First-principles data

According to r²SCAN with independent particles and HSE06's gap, at long wavelengths, monoclinic InAl3Te6 (space group #6) (gap: HSE06, wavelength: 589, thickness: 500) has a long-wave refractive index by independent particles of 2.71 and a long-wave birefringence by independent particles of 0.100.
According to r²SCAN with independent particles and G0W0's gap, at long wavelengths, hexagonal Rb2Si4O9 (space group #176) (gap: G0W0, wavelength: 193, thickness: 500) has a long-wave refractive index by independent particles of 1.57 and a long-wave birefringence by independent particles of 0.018.